compound  symmetry  functional  remark  result
tetragonal AuCuGeS₄Zn  I4̄  PET-MAD-S 1.6 (machine-learned potential)  -  volume of the unit cell (Z = 2) 316.7 Å³
orthorhombic O₃Tl₂Zr  Cmcm  HSEsol  -  unit cell volume (Z = 4) 439.2 Å³
cubic NbO₆RuSr₂  Fm3̄m  r2SCAN  -  unit cell volume 505.6 Å³; number of formula units Z 4; volume per atom 12.64 Å³
cubic Bi₂O₇Re₂  Fd3̄m  r2SCAN  -  unit cell volume (Z = 8) 1149 Å³; volume per atom 13.06 Å³
KMg2Zn2Bi3  R-3m  PET-MAD-S 1.6 (machine-learned potential)  -  conventional cell volume (hexagonal axes, Z = 3) 723.4 Å³
ZrNbGe2Sb2  P4mm  HSE06  -  volume of the conventional unit cell 118.8 Å³; number of formula units Z 1
rock-salt scandium antimonide  Fm3̄m  r2SCAN  -  cell volume V 204.3 Å³; number of atoms in the cell 8
CsSrF3  R-3c  r2SCAN  -  unit cell volume (hexagonal axes) 643.5 Å³; number of atoms in the cell 30; volume per atom 21.45 Å³
tetragonal O₈W₃Zr  P4̄m2  PET-OMat-S (machine-learned potential)  doubtful: it relaxed to a cell whose proportions differ from the given one's by over 8%  unit cell volume 168.0 Å³; number of formula units Z 1
tetragonal Ca₄N₈Ti₃V  P4mm  r2SCAN  -  unit-cell volume 212.0 Å³; number of atoms in the cell 16
fcc indium  -  r2SCAN  -  conventional cell volume 105.4 Å³; number of atoms in the cell 4
tetragonal AgCoGe₂La  I4̄m2  PBEsol  -  unit-cell volume 184.9 Å³; number of formula units Z 2; volume per atom 18.49 Å³
orthorhombic B₆Ni₈Sm₃  Fmmm  PBE  -  unit-cell volume 795.6 Å³; number of formula units Z 4
trigonal Au₂InNi₂Pd  P3m1  r2SCAN-L  -  unit cell volume 93.27 Å³; number of atoms in the cell 6; volume per atom 15.54 Å³
monoclinic PtS₆Sn₂  C2/m  HSE06+D3  -  volume of the conventional unit cell 395.1 Å³; number of atoms in the cell 18
Na4SnSe4  P-421c  r2SCAN  -  unit cell volume (Z = 2) 484.0 Å³; volume per atom 26.89 Å³
trigonal Co₃Ru  P3̄m1  PBEsol  -  conventional cell volume (8 atoms) 90.39 Å³
WC-type zirconium monotelluride  -  optPBE-vdW  -  cell volume V 49.30 Å³; number of atoms in the cell 2
TiFeAs  Pnma  r2SCAN  -  unit cell volume (Z = 4) 169.6 Å³
orthorhombic As₂CuMg  Fmmm  r2SCAN  -  unit cell volume (Z = 8) 577.3 Å³
orthorhombic AsNiZr  Pnma  r2SCAN  -  unit cell volume 183.7 Å³; number of atoms in the cell 12
tetragonal CdCsNaSe₂  I4̄m2  r2SCAN+rVV10  -  unit cell volume 300.1 Å³; number of formula units Z 2; volume per atom 30.01 Å³
chalcopyrite CuBSe2  I-42d  r2SCANh  -  unit-cell volume (Z = 4) 269.6 Å³
hexagonal AlCaZn  P6̄2m  HISS  -  conventional cell volume (Z = 3) 195.0 Å³; volume per atom 21.67 Å³
hexagonal scandium nitride (ScN)  P6₃/mmc  r2SCAN  -  unit-cell volume (Z = 6) 136.8 Å³; volume per atom 11.40 Å³
TaNbFe4In2  R-3m  revPBE  -  unit cell volume (hexagonal axes) 354.2 Å³; number of formula units Z 3
half-Heusler lithium zinc phosphide  -  PBEsol  -  volume of the conventional unit cell (Z = 4) 182.6 Å³
orthorhombic tetraindium tritelluride (In₄Te₃)  Pnnm  PBE0  -  unit cell volume 931.3 Å³; number of formula units Z 4
WVGe2  Pmm2  PBE  -  cell volume V (Z = 1) 61.10 Å³; volume per atom 15.27 Å³
hexagonal Cl₆CsKV₂  P6̄m2  r2SCAN+rVV10  -  unit cell volume (10 atoms) 253.1 Å³
Ni2AuZn  Pmmn  PBEsol  -  unit cell volume 101.2 Å³; number of atoms in the cell 8
cubic perovskite cesium magnesium fluoride  -  r2SCAN+rVV10  -  unit cell volume 72.55 Å³; number of atoms in the cell 5